Bi3Te2S2 in C2/m | r²SCAN+rVV10 | energy above the hull (EAH) 146 meV atom⁻¹ | cohesive energy (E_coh) 2.89 eV atom⁻¹ | total DOS at the Fermi energy 0.44 per eV per atom | bare Sommerfeld coefficient 7.21 mJ/(mol K²) | crystal density 6.99 g/cm^3 | DFT+SOC formation energy -0.141 eV atom⁻¹
Fe4Co4Ni5 in I4/m | r²SCAN | energy above the hull (EAH) 82 meV atom⁻¹ | cohesive energy (E_coh) 4.74 eV atom⁻¹ | total DOS at the Fermi energy 0.55 per eV per atom | bare Sommerfeld coefficient 16.9 mJ/(mol K²) | crystal density 8.72 g/cm^3
ZrRu4Sn3 in I4/mmm | r²SCAN | energy above the hull (EAH) 34 meV atom⁻¹ | cohesive energy (E_coh) 5.44 eV atom⁻¹ | total DOS at the Fermi energy 0.23 per eV per atom | bare Sommerfeld coefficient 4.40 mJ/(mol K²) | crystal density 10.7 g/cm^3 | DFT+SOC formation energy -0.352 eV atom⁻¹
LiSn2SbTe4 in P2/m | r²SCAN+rVV10 | energy above the hull (EAH) 23 meV atom⁻¹ | cohesive energy (E_coh) 3.05 eV atom⁻¹ | total DOS at the Fermi energy 0.09 per eV per atom | bare Sommerfeld coefficient 1.76 mJ/(mol K²) | crystal density 6.14 g/cm^3 | DFT+SOC formation energy -0.372 eV atom⁻¹
Ca2CoZnC in P4/mmm | r²SCAN | energy above the hull (EAH) 122 meV atom⁻¹ | cohesive energy (E_coh) 3.67 eV atom⁻¹ | total DOS at the Fermi energy 0.46 per eV per atom | bare Sommerfeld coefficient 5.45 mJ/(mol K²) | crystal density 3.82 g/cm^3
W5Rh in P4/mmm, constrained to the Cr5Rh lattice | PBEsol+DMFT | coefficient of the T-linear term in the electronic heat capacity 10.278 mJ/(mol K²)
Mn3NiPt4 in I4/mmm | r²SCAN | energy above the hull (EAH) 0.0 meV atom⁻¹ | cohesive energy (E_coh) 5.25 eV atom⁻¹ | total DOS at the Fermi energy 0.40 per eV per atom | bare Sommerfeld coefficient 7.52 mJ/(mol K²) | crystal density 14.61 g/cm^3 | DFT+SOC formation energy -0.593 eV atom⁻¹
RuPdGaAl in F-43m | PBEsol+DMFT | coefficient of the T-linear term in the electronic heat capacity 3.660 mJ/(mol K²)
ScNiGa5 in P4/mmm | r²SCAN | energy above the hull (EAH) 0.0 meV atom⁻¹ | cohesive energy (E_coh) 3.73 eV atom⁻¹ | total DOS at the Fermi energy 0.34 per eV per atom | bare Sommerfeld coefficient 5.67 mJ/(mol K²) | crystal density 6.73 g/cm^3
cubic perovskite BaNbO3 in Pm-3m, -1% biaxial strain in the (110) plane | PBEsol+DMFT | coefficient of the T-linear term in the electronic heat capacity 4.410 mJ/(mol K²)
Mg2PN3 in Cmc2_1 | r²SCAN | phonon entropy Sph(50 K) 1.8 J/(mol K) | phonon entropy Sph(100 K) 10.8 J/(mol K) | phonon entropy Sph(200 K) 40.8 J/(mol K) | phonon entropy Sph(298 K) 73.2 J/(mol K) | phonon entropy Sph(600 K) 153.0 J/(mol K) | phonon entropy Sph(1000 K) 222.6 J/(mol K)
KLiSi2O5 in P2_1 | r²SCAN | phonon entropy Sph(50 K) 13.5 J/(mol K) | phonon entropy Sph(100 K) 43.2 J/(mol K) | phonon entropy Sph(200 K) 102.6 J/(mol K) | phonon entropy Sph(298 K) 155.7 J/(mol K) | phonon entropy Sph(600 K) 277.2 J/(mol K) | phonon entropy Sph(1000 K) 381.6 J/(mol K)
Mg3Hf2In3 in Pmmm | r²SCAN | energy above the hull (EAH) 5 meV atom⁻¹ | cohesive energy (E_coh) 3.32 eV atom⁻¹ | total DOS at the Fermi energy 0.35 per eV per atom | bare Sommerfeld coefficient 6.64 mJ/(mol K²) | crystal density 7.64 g/cm^3 | DFT+SOC formation energy -0.189 eV atom⁻¹
TeS2O8 in C2/c | a learned potential, harmonic, at constant volume, without any electrons' part, on a structure that the potential relaxed and DFT didn't | harmonic phonon heat capacity at 298 K calculated with a machine-learned potential 174 J/(mol K)
Mg2NbPb in C2/m | PBEsol+DMFT | coefficient of the T-linear term in the electronic heat capacity 12.288 mJ/(mol K²)
MgZrNi4 in F-43m | PBEsol+DMFT | coefficient of the T-linear term in the electronic heat capacity 8.904 mJ/(mol K²)